Compound & Symmetry & Theory & Result \\
\hline
fcc nickel & - & DFT-PBE & unit-cell volume (4 atoms) 43.55 Å³; volume per atom 10.89 Å³ \\
Rh3Au & Cmmm & r²SCAN-L & unit-cell volume (Z = 2) 119.9 Å³ \\
η-AuSn4 & Ccce & MACE-MPA-0 (machine-learned potential) & unit-cell volume (Z = 4) 524.1 Å³; volume per atom 26.20 Å³ \\
BSbO4 & I41/amd, No. 141 & SevenNet-l3i5 (machine-learned potential) & unit-cell volume 222.7 Å³; number of atoms in the cell 24 \\
La3Rh4Cu4 & Immm & DFT-r2SCAN & unit-cell volume 409.0 Å³; number of atoms in the cell 22 \\
Bi2SSeTe & P2/m & PBE+D3(BJ) & unit-cell volume (10 atoms) 289.8 Å³; volume per atom 28.98 Å³ \\
HfZr4N5 & Immm & DFT-PBEsol & unit-cell volume 234.1 Å³; number of formula units Z 2 \\
Ti2FeCu & P4/mmm, No. 123 & AM05 & unit-cell volume (4 atoms) 52.59 Å³ \\